* Cs2Ba2Mg3C6O18 (space group R-3): a learned potential, harmonic, at constant volume, on a structure that the potential relaxed and DFT didn't harmonic heat capacity at 298 K by a learned potential 499 J/(mol K)
* ZnCd3S4 (space group P-4m2): PBEsol lowest optical-branch frequency at the BZ center (negative for an imaginary mode) 44.10 cm^-1, isotropically averaged linear thermal expansion coefficient (TEC) at 300 K 4.750 ppm/K, mean Gruneisen parameter ⟨γ⟩ (300 K) 0.566, constant-pressure heat capacity at 300 K 184.48 J/(mol K), S(298.15 K) 277.12 J/(mol K)
* breithauptite (nickel monoantimonide) (NiSb): PBEsol lowest optical-branch frequency at the BZ center (negative for an imaginary mode) 133.3 cm^-1, isotropically averaged linear thermal expansion coefficient (TEC) at 300 K 12.04 ppm/K, linear thermal expansion coefficient perpendicular to the c axis at 300 K 11.65 ppm/K, αc at 300 K 12.83 ppm/K, mean Gruneisen parameter ⟨γ⟩ (300 K) 1.961, constant-pressure heat capacity at 300 K 49.24 J/(mol K); vs experimental value: heat capacity 49.7 J/(mol K) (B8, 298 K)
* CoCaSi2O6 (space group C2/c): harmonic phonons (r2SCAN+U, with PBEsol+U's Born charges) average vibrational frequency from r2SCAN with a Hubbard U correction 462 cm^-1, upper limit of the r²SCAN+U phonon spectrum 1144 cm^-1, vibrational zero-point energy at the r2SCAN+U level 85.9 meV atom⁻¹, phonon heat capacity at 298 K in the harmonic approximation (r2SCAN+U) 169 J/(mol K)
* Ag2BaNa2Se3 (space group P-4m2), element: Ba: PBEsol, harmonic, at constant volume vibrational heat capacity at 298 K from PBEsol harmonic phonon calculations 192.8 J/(mol K)
* rock-salt caesium hydride (CsH) (space group Fm-3m): PBEsol (remark: doubtful) isotropically averaged linear thermal expansion coefficient (TEC) at 300 K 35.15 ppm/K, mean Gruneisen parameter ⟨γ⟩ (300 K) 0.989, constant-pressure heat capacity at 300 K 41.32 J/(mol K), S(298.15 K) 72.16 J/(mol K); vs experimental value: heat capacity 40.6 J/(mol K) (298 K)
* sulvanite-type NbCu3Te4: PET-OMAD-S (machine-learned potential) lowest optical-branch frequency at the BZ center (negative for an imaginary mode) 50.08 cm^-1, isotropically averaged linear thermal expansion coefficient (TEC) at 300 K 12.97 ppm/K, mean Gruneisen parameter ⟨γ⟩ (300 K) 0.841, constant-pressure heat capacity at 300 K 193.04 J/(mol K), S(298.15 K) 320.32 J/(mol K)
* zinc telluride (ZnTe): PET-OMAD-S (machine-learned potential) isotropically averaged linear thermal expansion coefficient (TEC) at 300 K 8.485 ppm/K, mean Gruneisen parameter ⟨γ⟩ (300 K) 0.877, constant-pressure heat capacity at 300 K 48.36 J/(mol K), S(298.15 K) 81.60 J/(mol K); vs experimental value: linear thermal expansion coefficient 8.3 10⁻⁶/K, Grüneisen parameter 0.07 (zincblende, low-temperature limit, from thermal expansion), heat capacity 51 J/(mol K) (sphalerite, 298 K), standard entropy 77.8 J/(mol K) (zincblende, 298 K)
* B3N2As (space group I-4m2): PET-OMAD-S (machine-learned potential) lowest optical-branch frequency at the BZ center (negative for an imaginary mode) 277.6 cm^-1, isotropically averaged linear thermal expansion coefficient (TEC) at 300 K 3.425 ppm/K, linear thermal expansion coefficient perpendicular to the c axis at 300 K 5.313 ppm/K, αc at 300 K -0.351 ppm/K, mean Gruneisen parameter ⟨γ⟩ (300 K) 0.963, constant-pressure heat capacity at 300 K 77.52 J/(mol K)
* OsReTiSb (space group P4/nmm), element: Sb: a learned potential, harmonic, at constant volume, on a structure that the potential relaxed and DFT didn't harmonic heat capacity at 298 K by a learned potential 93.2 J/(mol K)
* VUTlO6 (space group P2_1/c): PET-OMat, harmonic, on a structure that the potential relaxed and DFT didn't first phononic band gap edge ratio from a machine-learned interatomic potential (upper/lower, 1 when there is no gap) 1.12, EZP (ML potential) 59.1 meV atom⁻¹, MLIP vibrational entropy S_vib at 298 K 246.6 J/(mol K)
* ferroelectric LiNbO3 (space group R3c): PBEsol lowest optical-branch frequency at the BZ center (negative for an imaginary mode) 149.1 cm^-1, isotropically averaged linear thermal expansion coefficient (TEC) at 300 K 11.97 ppm/K, mean Gruneisen parameter ⟨γ⟩ (300 K) 1.379, constant-pressure heat capacity at 300 K 96.60 J/(mol K), S(298.15 K) 87.30 J/(mol K); vs experimental value: linear thermal expansion coefficient 10 10⁻⁶/K (273 to 673 K, mean linear coefficient), heat capacity 94 J/(mol K) (single crystal), standard entropy 85.4 J/(mol K) (hexagonal, 298 K)